Crystal & Symmetry & System & measured & Method & Remark & Result \\
\hline
Rh2Ir & R-3m, no. 166 & - & - & DFT-PBEsol & - & bulk modulus 325 GPa \\
Y2MgCu4Ga3 & P-4m2 & - & - & DFT-r2SCAN & - & volume 17.4 Å³ per atom \\
ordered Hf0.5Ti0.5SSe & P-3m1, no. 164 & under biaxial strain of +1% in the (0001) plane & - & r2SCAN+D3(BJ) & doubtful: the gap is so narrow that the bands may be crossed or inverted & calculated band gap 0.04 eV \\
Sr3Rh2Sn4 & C2/m, no. 12 & - & - & DFT-r2SCAN & - & resistivity times mean free path along worst axis 41.1 ×10⁻¹⁶ Ω m² \\
BaSnS3 & Pnma, no. 62 & hole carriers & - & HSE06+SOC & - & Seebeck coefficient at 900 K (doping 1e+18 per cm³) 720 μV/K; Seebeck coefficient at 900 K (doping 1e+19 per cm³) 522 μV/K; Seebeck coefficient at 900 K (doping 1e+20 per cm³) 324 μV/K; Seebeck coefficient at 900 K (doping 1e+21 per cm³) 135 μV/K \\
Ni4Ag2Si7 & C2/m, no. 12 & - & - & DFT-r2SCAN & - & shear modulus 74.4 GPa; Young's modulus 192 GPa; Poisson ratio 0.29; density 5.97 g/cm³; hydrostatic bulk modulus 152 GPa; universal anisotropy index 0.55 \\
Ni2AuGe4 & R-3m, no. 166 & - & - & DFT-r2SCAN & - & plasma energy 5.8 eV; root mean square Fermi speed 0.78 ×10⁶ m/s; states of both spins at Fermi level 0.33 per eV per atom; electron phonon coupling lambda 0.40; transport electron phonon coupling 0.41; phonon energy below which half of the transport coupling lies 13 meV \\
cubic cadmium sulphide & F-43m, no. 216 & molybdenum-for-cadmium substitution (Mo_{Cd}), 1/16 substitution & undoped CdS (sphalerite, F-43m): band gap = 2.4 eV & DFT-HSE06 & - & calculated widest gap near the Fermi level 2.059 eV; calculated gap between filled and empty levels 0.223 eV \\
BaRu2C2 & I4/mmm, no. 139 & - & - & DFT-PBEsol & - & elastic constant C33 141.4 GPa; elastic constant C44 24.35 GPa; Poisson's ratio (Hill average) 0.293; longitudinal speed of sound in a polycrystal 5.012 km/s; transverse speed of sound in a polycrystal 2.711 km/s; elastic Debye temperature 357.7 K \\
cubic sodium antimonide & Fm-3m, no. 225 & - & - & r2SCAN+rVV10 & without LO-TO splitting & highest zone-center phonon frequency 172 cm⁻¹ \\
YInSe3 & P2_1/m, no. 11 & - & - & r2SCAN+rVV10 shifted to the HSE06 gap & - & refractive index at 589 nm (along b) 2.62; refractive index at 589 nm (perpendicular to the ab plane) 2.69; refractive index at 589 nm (along a) 2.91 \\
ordered Rb0.5Na0.5TlCl2 & P2/m, no. 10 & - & - & DFT-HSE06 & - & calculated least direct gap 4.14 eV; calculated band gap with spin-orbit coupling 3.73 eV; calculated least direct gap with spin-orbit coupling 3.93 eV \\
BaRuIrP2 & I-4m2, no. 119 & - & - & DFT-r2SCAN & - & plasma frequency 3.48 eV; rms Fermi velocity 5.30 ×10⁵ m/s; resistivity times mean free path 23.1 ×10⁻¹⁶ Ω m²; lowest plasma frequency 2.10 eV; highest plasma frequency 3.99 eV; resistivity times mean free path along best axis 17.7 ×10⁻¹⁶ Ω m² \\
MnFe2Ni5 & Cmmm, no. 65 & - & - & DFT (LDA) & - & calculated band gap 0.00 eV \\
Gd2RhIrB4 & P21/m & - & - & r2SCAN+rVV10 & - & volume 12.6 Å³ per atom \\
ordered Cs0.5Rb0.5I & P-6m2, no. 187 & - & - & DFT-HSE06 & - & calculated band gap 4.52 eV \\
Ba6Sb2AsI3 & C2/m & 121Sb Mössbauer spectrum & - & r2SCAN+rVV10 & - & isomer shift against InSb (Sb) 1.17 mm/s; quadrupole coupling (Sb) -2.08 mm/s; field gradient Vzz (Sb) 4.74 ×10²¹ V/m²; field gradient's asymmetry (Sb) 0.00 \\
Ba2VO4 & I4/mmm, no. 139 & under biaxial strain of +3% in the (100) plane & - & DFT-PBEsol & - & lowest optical phonon at the zone centre (negative if imaginary) 92.43 cm⁻¹ \\
Ag5InSn2 & I4/mmm & - & - & DFT-r2SCAN & - & states at the Fermi level per eV per atom of its element (Ag 4d) 0.051; states at the Fermi level per eV per atom of its element (In 5s) 0.16; states at the Fermi level per eV per atom of its element (In 5p) 0.30; states at the Fermi level per eV per atom of its element (Sn 5s) 0.085; states at the Fermi level per eV per atom of its element (Sn 5p) 0.49 \\
Cs2P2S6 & Immm, no. 71 & - & - & DFT-r2SCAN & - & formation energy -0.85 eV per atom \\
Tb3Pt2Ga9 & Immm & - & - & DFT-r2SCAN & - & mean Bader charge (Tb) 1.53 e; mean Bader charge (Pt) -1.43 e; mean Bader charge (Ga) -0.19 e \\
a-Ge30Se20S50 & - & - & - & r2SCAN+rVV10 & a learned potential made the glass & harmonic heat capacity (100 K) 0.252 J/(g K); harmonic heat capacity (150 K) 0.326 J/(g K); harmonic heat capacity (200 K) 0.372 J/(g K); harmonic heat capacity (250 K) 0.399 J/(g K); harmonic heat capacity (300 K) 0.417 J/(g K); harmonic heat capacity (400 K) 0.436 J/(g K) \\
TaMnRu2 & Fm-3m, no. 225 & - & - & DFT-r2SCAN & - & bulk modulus 237 GPa \\
Y2CoVN4 & P2_1/c, no. 14 & - & - & DFT-r2SCAN & - & net magnetic moment 0.00 μB per atom \\